W2S3Se (space group P3m1) was studied in PET-OMat-S+D3(BJ) (machine-learned potential), where its unit cell volume equals 109.1 Å³, its number of formula units Z equals 1 and its volume per atom equals 18.18 Å³. BaPdGe (space group P213) was studied in DFT-PBEsol, where its unit cell volume equals 305.6 Å³, its number of formula units Z equals 4 and its volume per atom equals 25.46 Å³. RhPtZnGa (space group F-43m) was studied in DFT (r2SCAN), where its cell volume V (16 atoms) equals 221.3 Å³ and its volume per atom equals 13.83 Å³. Mg4ZnS3Se2 (space group R3m) was studied in PET-OMat-S (machine-learned potential), where its unit cell volume (hexagonal axes) equals 718.9 Å³ and its number of formula units Z equals 3.